Simulation summary

PET-OMat-S+D3(BJ) (machine-learned potential) predicts that KGeP (P3m1) has a volume of the conventional unit cell (3 atoms) of 74.33 Å³.

PBE predicts that VMo4B14 (R-3m) has a unit cell volume (hexagonal axes, 57 atoms) of 478.8 Å³.

SevenNet-0+D3(BJ) (machine-learned potential) predicts that SrMg2O3 (Immm) has a volume of the unit cell (Z = 2) of 146.8 Å³.

r²SCAN gives Eu2Mo2O7 (Fd-3m) a unit cell volume of 1142 Å³ and a number of atoms in the cell of 88.

r²SCAN predicts that SnSi2O6 (C2) has a unit cell volume of 252.3 Å³, a number of atoms in the cell of 18 and a volume per atom of 14.02 Å³.

PBEsol predicts that AuSi2 (Pbca) has a cell volume (Z = 8) of 411.1 Å³.

r2SCAN+rVV10 gives ordered K0.4Na0.6At (C2/m) a volume of the conventional unit cell of 817.4 Å³ and a number of atoms in the cell of 20.

PBE gives LaAlTa2O8 (C2) a volume of the unit cell (24 atoms) of 324.1 Å³.

r²SCAN gives BaAu2Al2 (C2/c) a conventional cell volume of 496.6 Å³ and a number of formula units Z of 4.

PBEsol predicts that CuAl2 (Cmmm) has a conventional cell volume (12 atoms) of 170.9 Å³.

rVV10 gives Sb2S2Se (R-3m) a unit cell volume (hexagonal axes, Z = 3) of 392.6 Å³ and a volume per atom of 26.17 Å³.

LDA predicts that CdZn5SSe5 (Cm) has a volume of the unit cell (24 atoms) of 531.5 Å³.

r2SCAN+U gives CsPu3F9 (P-6m2) a volume of the conventional unit cell (13 atoms) of 284.4 Å³ and a volume per atom of 21.88 Å³.

r2SCAN+rVV10 predicts that BaSr3Ti4O12 (P4/mmm) has a unit-cell volume of 240.8 Å³ and a number of formula units Z of 1.

PBEsol gives Mg5Zn2O7 (R-3m) a conventional cell volume (hexagonal axes) of 397.0 Å³ and a number of formula units Z of 3.

revPBE+D3 predicts that antifluorite Li2Se has a cell volume (12 atoms) of 193.2 Å³.

PBE gives Sr3Ti2NbO9 (P4/mmm) a cell volume V of 189.8 Å³ and a number of formula units Z of 1.

r2SCAN+SOC predicts that BaHBrCl (Pm) has a cell volume (Z = 2) of 217.5 Å³.

PET-OMat-S (machine-learned potential) gives CsRbAgInCl6 (F-43m) a unit-cell volume of 1194 Å³ and a number of formula units Z of 4.

MACE-MPA-0 (machine-learned potential) gives TiRuPt2Si5 (P3m1) a cell volume of 146.2 Å³, a number of formula units Z of 1 and a volume per atom of 16.25 Å³.

MACE-MPA-0 (machine-learned potential) gives Fe2ZnGaAl2 (Amm2) a unit cell volume (12 atoms) of 155.0 Å³.

PBEsol predicts that SrLa2AlO (P4/mmm) has a unit cell volume (Z = 1) of 125.2 Å³.

HSE06 gives KNbS2 (P6_3/mmc) a cell volume V (Z = 2) of 159.0 Å³ and a volume per atom of 19.88 Å³.

r2SCAN+rVV10 predicts that HgCl2 (Pnma) has a unit cell volume (Z = 4) of 316.4 Å³.